Simulation summary

r²SCAN run on pyrochlore Pb2Rh2O7 finished: DOS effective mass md* of the conduction band = 1.6 mₑ, effective density of states for electrons at T = 300 K = 5.2e+19 cm⁻³, CB1–CB2 separation = 0.97 eV, effective mass of holes = 1.7 mₑ, m*_DOS,h = 5.3 mₑ, hole effective density of states (Nv) at 300 K = 3.1e+20 cm⁻³
r2SCAN+rVV10 run on Cs2CrRhS4 (#15) finished: V/N = 28 A^3/atom
r²SCAN run on ZrCoAl (#62) finished: shear modulus μ = 40.4 GPa, Young's modulus = 111 GPa, Poisson's ratio (μ) = 0.38, theoretical density = 6.29 g/cm^3, bulk modulus (K) = 148 GPa, universal anisotropic index = 3.7
r2SCAN+rVV10 run on Mg2WSe5 (#29) finished: V/N = 24 A^3/atom
r²SCAN run on Sc2TiNiCu2Al3 (#38) finished: principal EFG component Vzz at the Cu site = 3.49 ×10²¹ V/m², electric field gradient asymmetry η at the copper nucleus = 0.18, absolute value of the nuclear quadrupole coupling constant of copper = 18.6 MHz, highest pure quadrupole resonance frequency of copper = 9.34 MHz
PBEsol run on KNaTaWO6 (#160) finished: phonon-limited resistivity along the most conductive direction at 300 K = 14.33 micro-ohm cm, electrical resistivity anisotropy ratio (max/min) = 2.40, Ziman resistivity ρe-ph at T = 77 K = 1.17 micro-ohm cm, temperature coefficient of resistivity (TCR) due to electron-phonon scattering at 300 K = 0.494 % per K, τ_Drude(300 K) = 24.0 fs, ħω_p (PBEsol) = 3.38 eV
r2SCAN+U run on Ba3NiGe2O8 (#164) finished: normalized volume derivative of the magnetic moment, (V/M)(dM/dV) = -0.01, bulk modulus (K) = 97.5 GPa
r2SCAN shifted to the HSE06 gap run on AgCuO2 (I4122) finished: n⊥c (λ = 589 nm) = 3.69, n (E ∥ c, λ = 589 nm) = 3.95
r²SCAN run on Sc3InAlN5 (R3m), at 4 GPa finished: me* = 0.49 mₑ
r²SCAN run on ScTaB4 (#191) finished: imaginary part of the interband dielectric function at 0.5 eV = 17, imaginary part of the interband dielectric function at 0.75 eV = 25, imaginary part of the interband dielectric function at 1 eV = 31, imaginary part of the interband dielectric function at 1.25 eV = 29, imaginary part of the interband dielectric function at 1.5 eV = 26, imaginary part of the interband dielectric function at 2 eV = 22
PBE0 run on ferroelectric orthorhombic HfO2, Mg_Hf–Ta_Hf complex (remark: the host may rearrange around Mg_Hf–Ta_Hf(+2); a lower state of Mg_Hf–Ta_Hf(+2) may be missing; the host may rearrange around Mg_Hf(+1)) finished: association energy ((Mg_Hf-Ta_Hf)^+2 from Mg_Hf^+1 + Ta_Hf^+1, isolated defects minus complex) = 0.52 eV
HSE06 + SOC run on IrSbSe4 (#12) finished: intrinsic carrier concentration at 600 K = 1.3e+16 cm⁻³, intrinsic carrier concentration at 900 K = 6.5e+17 cm⁻³
r2SCAN+rVV10 run on Ti2InC MAX phase (remark: without LO-TO splitting) finished: highest-frequency Γ mode without LO–TO splitting = 639 1/cm
r2SCAN+rVV10 run on In2SnBr2Cl2 (C2/m) finished: electron occupation of the 4p subshell per bromine atom = 5.3, bromine 4p band centre (filled states only, valence band top at zero) = -2.71 eV, electron occupation of the 3p subshell per chlorine atom = 5.4, chlorine 3p band centre (filled states only, valence band top at zero) = -3.25 eV
r2SCAN with HSE06 band edges run on tetragonal PbTiO3 (P4mm), N on O's site, site 2c at 0.5 0 0.35, in the growth that favours it most finished: defect formation energy ΔHD,q (q = +3, EF = EV) = 1.41 eV, defect formation energy ΔHD,q (q = +2, EF = EV) = 1.74 eV, defect formation energy ΔHD,q (q = 0, EF = EV) = 3.24 eV, defect formation energy ΔHD,q (q = -1, EF = EV) = 3.87 eV
r2SCAN+rVV10 run on C5H4O2N2 (#4) finished: second-order elastic constant C44 = 23.8 GPa, second-order elastic constant C55 = 9.4 GPa, second-order elastic constant C66 = 9.5 GPa, second-order elastic constant C15 = -0.4 GPa, second-order elastic constant C25 = -8.3 GPa, second-order elastic constant C35 = -5.3 GPa